First-principles data

We ran r2SCAN+rVV10 on C<sub>11</sub>H<sub>14</sub>BCoF<sub>4</sub> (space group Cc) and found that its hole mass along an axis tilted 2° from [10−1] is 7.1 m_e and its effective hole mass parallel to b is 40 m_e.

When NiP4O11 (space group P21/c) is calculated with r2SCAN+U, the hole mass 15° off the bc-plane normal is 17 m_e.

When CaGa<sub>2</sub>GeO<sub>6</sub> (space group C2/c) is calculated with DFT (r2SCAN), the hole mass along an axis tilted 23° from [101] is 5.5 m_e, the hole mass along an axis tilted 2° from [10−1] is 13 m_e and the effective hole mass parallel to b is 34 m_e.

We ran DFT (r2SCAN) on Sc(HPO<sub>4</sub>)(H<sub>2</sub>PO<sub>4</sub>)·H<sub>2</sub>O (space group P2<sub>1</sub>/c) and found that its a-axis hole mass m<sub>h</sub>,a is 1.8 m_e and its effective hole mass parallel to b is 2.5 m_e.

When CaCd<sub>5</sub>Cl<sub>12</sub> (space group C2/m) is calculated with r2SCAN+rVV10, the effective mass of holes at 3° to the c-axis is 5.3 m_e, the hole mass 3° off the bc-plane normal is 6.9 m_e and the effective hole mass parallel to b is 7.3 m_e.

We ran r2SCAN+rVV10 on C<sub>5</sub>H<sub>4</sub>ClN<sub>3</sub>O<sub>2</sub> (space group Pnma) and found that its c-axis hole effective mass is 4.3 m_e and its effective hole mass parallel to b is 19 m_e.

When CaCrO4 (space group Cmcm) is calculated with DFT (r2SCAN), the a-axis hole mass m<sub>h</sub>,a is 1.1 m_e, the effective hole mass parallel to b is 4.4 m_e and the c-axis hole effective mass is 23 m_e.

We ran r2SCAN+U on Br<sub>6</sub>Na<sub>2</sub>U (space group P-3m1) and found that its m<sub>h</sub>* (ab plane) is 49 m_e and its c-axis hole effective mass is 9.6 m_e.

We ran r2SCAN+U+rVV10 on Ag<sub>2</sub>Br<sub>8</sub>Mn<sub>3</sub> (space group R-3m) and found that its m<sub>h</sub>* (ab plane) is 3.7 m_e and its c-axis hole effective mass is 2.2 m_e.

We ran r2SCAN+rVV10 on Se<sub>2</sub>Te (space group R-3m) and found that its m<sub>h</sub>* (ab plane) is 0.76 m_e and its c-axis hole effective mass is 0.36 m_e.

When Eu4Mg3H14 (space group P-62m) is calculated with DFT (r2SCAN), the m<sub>h</sub>* (ab plane) is 45 m_e.

We ran r2SCAN+U on KFeGaF₆ (space group C2/c) and found that its a-axis hole mass m<sub>h</sub>,a is 38 m_e.

We ran r2SCAN+rVV10 on GeRbS<sub>4</sub>Y (space group P2<sub>1</sub>/m) and found that its effective hole mass parallel to b is 0.39 m_e, its m<sub>h</sub>* (6° from a) is 6.1 m_e and its valence-band hole effective mass at an angle of 6° to the reciprocal axis c* is 10 m_e.

We ran DFT (r2SCAN) on Rb<sub>2</sub>Zn(H<sub>2</sub>P<sub>2</sub>O<sub>7</sub>)<sub>2</sub>·2H<sub>2</sub>O (space group P-1) and found that its effective mass of holes at 2° to the c-axis is 7.5 m_e and its effective mass of holes at 10° to the ac-plane normal is 12 m_e.

We ran DFT (r2SCAN) on MgS<sub>3</sub>Sr<sub>2</sub> (space group Pnma) and found that its c-axis hole effective mass is 0.55 m_e, its a-axis hole mass m<sub>h</sub>,a is 1.5 m_e and its effective hole mass parallel to b is 3.2 m_e.

We ran r2SCAN+rVV10 on BaInSb (space group Cm) and found that its m<sub>h</sub>* (6° from a) is 0.54 m_e, its effective hole mass parallel to b is 0.90 m_e and its valence-band hole effective mass at an angle of 6° to the reciprocal axis c* is 1.5 m_e.

We ran r2SCAN+rVV10 on C<sub>11</sub>H<sub>11</sub>BrO<sub>2</sub> (space group P-1) and found that its hole mass along an axis tilted 24° from [101] is 14 m_e and its hole mass along an axis tilted 18° from [10−1] is 19 m_e.

We ran DFT (r2SCAN) on CuIO<sub>2</sub>Sr<sub>2</sub> (space group R-3m) and found that its m<sub>h</sub>* (ab plane) is 12 m_e.

We ran r2SCAN+rVV10 on Cs<sub>2</sub>Ni<sub>3</sub>Te<sub>4</sub> (space group Fmmm) and found that its effective hole mass parallel to b is 0.58 m_e, its a-axis hole mass m<sub>h</sub>,a is 0.59 m_e and its c-axis hole effective mass is 22 m_e.

We ran DFT (r2SCAN) on GaGd<sub>3</sub>O<sub>6</sub> (space group Cmc2<sub>1</sub>) and found that its c-axis hole effective mass is 1.2 m_e, its a-axis hole mass m<sub>h</sub>,a is 4.8 m_e and its effective hole mass parallel to b is 8.2 m_e.

We ran DFT (r2SCAN) on K<sub>2</sub>NpO<sub>12</sub>W<sub>3</sub> (space group R-3m) and found that its m<sub>h</sub>* (ab plane) is 8.0 m_e and its c-axis hole effective mass is 2.1 m_e.

When AgF<sub>6</sub>FeK<sub>2</sub> (space group R-3) is calculated with r2SCAN+U, the m<sub>h</sub>* (ab plane) is 2.0 m_e and the c-axis hole effective mass is 2.2 m_e.

When As<sub>2</sub>O<sub>8</sub>Pb<sub>3</sub> (space group P2<sub>1</sub>/c) is calculated with DFT (r2SCAN), the effective hole mass parallel to b is 1.2 m_e and the a-axis hole mass m<sub>h</sub>,a is 2.7 m_e.

When TiVI6 (space group P-31m) is calculated with r2SCAN+U+rVV10, the m<sub>h</sub>* (ab plane) is 14 m_e and the c-axis hole effective mass is 0.73 m_e.